Simulation summary

[r2SCAN] Ga7BN8 [Cm]: rms displacement at 298 K (Ga, a) = 0.057 Å, rms displacement at 298 K (Ga, b) = 0.057 Å, rms displacement at 298 K (Ga, c) = 0.057 Å, rms displacement at 298 K (B, a) = 0.062 Å, rms displacement at 298 K (B, b) = 0.069 Å, rms displacement at 298 K (B, c) = 0.065 Å
[r2SCAN+rVV10 with HSE06 band edges] Fm-3m BaF2(111) on P63/mmc MoS2(0001): valence offset (film less substrate) = -3.43 eV, conduction offset (film less substrate) = 3.96 eV